Simulation summary

According to DFT (r2SCAN), CoFe₁₅ in No. 221 has an intraband plasma frequency of 6.24 eV, a square root of the mean-square Fermi velocity of 4.91 ×10⁵ m/s, a resistivity–mean free path product (ρλ) of 8.18 ×10⁻¹⁶ Ω m² and a spin polarization of the current of 50 %.
At the DFT (r2SCAN) level, C₃Ge₃Mo₄V₂ in No. 15 shows an intraband plasma frequency of 4.43 eV, a square root of the mean-square Fermi velocity of 4.26 ×10⁵ m/s, a resistivity–mean free path product (ρλ) of 11.1 ×10⁻¹⁶ Ω m², an ω_p,min of 3.72 eV, a largest intraband plasma frequency of 4.78 eV and a ρλ along the most favorable axis of 9.21 ×10⁻¹⁶ Ω m².
According to DFT (r2SCAN), GeIn₃La₂Pt₄ in No. 115 has an intraband plasma frequency of 4.09 eV, a square root of the mean-square Fermi velocity of 4.97 ×10⁵ m/s, a resistivity–mean free path product (ρλ) of 15.3 ×10⁻¹⁶ Ω m², an ω_p,min of 2.88 eV, a largest intraband plasma frequency of 4.57 eV and a ρλ along the most favorable axis of 12.0 ×10⁻¹⁶ Ω m².
According to DFT (r2SCAN), BaSrPt2 in P-6m2 has an intraband plasma frequency of 1.62 eV, a square root of the mean-square Fermi velocity of 3.77 ×10⁵ m/s, a resistivity–mean free path product (ρλ) of 85.0 ×10⁻¹⁶ Ω m², an ω_p,min of 1.39 eV, a largest intraband plasma frequency of 1.99 eV and a ρλ along the most favorable axis of 59.9 ×10⁻¹⁶ Ω m².
At the DFT (r2SCAN) level, Cr₂RhTe₄ in No. 43 shows an intraband plasma frequency of 1.50 eV, a square root of the mean-square Fermi velocity of 2.45 ×10⁵ m/s, a resistivity–mean free path product (ρλ) of 58.5 ×10⁻¹⁶ Ω m², an ω_p,min of 1.20 eV, a largest intraband plasma frequency of 1.66 eV and a ρλ along the most favorable axis of 51.2 ×10⁻¹⁶ Ω m².
According to r²SCAN+U, AgMn₃O₈ in No. 12 has an intraband plasma frequency of 0.64 eV, a square root of the mean-square Fermi velocity of 1.08 ×10⁵ m/s, a resistivity–mean free path product (ρλ) of 144 ×10⁻¹⁶ Ω m², an ω_p,min of 0.46 eV, a largest intraband plasma frequency of 0.87 eV and a ρλ along the most favorable axis of 90.5 ×10⁻¹⁶ Ω m².
At the DFT (r2SCAN) level, SrScRh2 in P4/mmm shows an intraband plasma frequency of 5.36 eV, a square root of the mean-square Fermi velocity of 6.95 ×10⁵ m/s, a resistivity–mean free path product (ρλ) of 12.7 ×10⁻¹⁶ Ω m², an ω_p,min of 4.24 eV, a largest intraband plasma frequency of 5.83 eV and a ρλ along the most favorable axis of 11.7 ×10⁻¹⁶ Ω m².
At the DFT (r2SCAN) level, NaVSe2F2 in P21 shows an intraband plasma frequency of 2.23 eV, a square root of the mean-square Fermi velocity of 3.12 ×10⁵ m/s, a resistivity–mean free path product (ρλ) of 47.8 ×10⁻¹⁶ Ω m², an ω_p,min of 0.05 eV, a largest intraband plasma frequency of 3.85 eV and a ρλ along the most favorable axis of 16.0 ×10⁻¹⁶ Ω m².